First-principles data

Ca2Pt2Zn [Immm, #71] by LDA → density of states within about 0.4 eV of the Fermi level 0.388 states/eV per atom
Zr5Sb4 [P63/mcm, #193], -2% biaxial strain in the (11-20) plane by rSCAN → density of states within about 0.4 eV of the Fermi level 0.556 states/eV per atom
Ca3Hf2ZrAs6 [C2/m, #12], neutral Ca vacancy (site 1 of 2), 36-atom cell by r2SCAN → density of states within about 0.4 eV of the Fermi level 0.205 states/eV per atom
CrAu2 [I4/mmm], -1.2% uniaxial strain along [001] by LDA → density of states within about 0.4 eV of the Fermi level 0.740 states/eV per atom, largest spin moment on one atom 3.245 μB, magnetocrystalline anisotropy (positive for an easy axis) -0.018 meV/atom, magnetocrystalline anisotropy per volume (positive for an easy axis) -0.180 MJ/m³, orbital moment of the most magnetic element -0.045 μB, energy relative to the unstrained cell 1.324 meV/atom
Ti8SnGeN4O2 [Imm2], -3.6% biaxial strain in the (001) plane, other dimensions held by PBEsol → density of states within about 0.4 eV of the Fermi level 0.464 states/eV per atom, energy relative to the unstrained cell 48.88 meV/atom, mean in-plane stress, positive in tension -20.84 GPa
Y6In2CO [Fm-3m, #225], neutral native O interstitial, 30-atom cell by PBEsol → density of states within about 0.4 eV of the Fermi level 0.427 states/eV per atom
In8P7As [Pmmm, #47], Ru incorporated on the In sublattice (site 1 of 4), 1 in 16 by r2SCAN → density of states within about 0.4 eV of the Fermi level 0.414 states/eV per atom
Hf2Mo3Cr [R-3m, #166], Cu incorporated on the Cr sublattice, 1 in 4 by HSE06 → density of states within about 0.4 eV of the Fermi level 0.545 states/eV per atom
Ti6Al2N [P-3m1], Zn substituting for Al, 1 in 6 by r2SCAN → density of states within about 0.4 eV of the Fermi level 0.917 states/eV per atom
Nb11AsTe4 [Cm, #8] by r2SCAN+SOC → density of states within about 0.4 eV of the Fermi level 0.555 states/eV per atom
Sr3TiAl2O9 [P-3m1, #164] by LDA → density of states within about 0.4 eV of the Fermi level 0.562 states/eV per atom
MoSeTe [P-1, #2] by LDA → density of states within about 0.4 eV of the Fermi level 0.361 states/eV per atom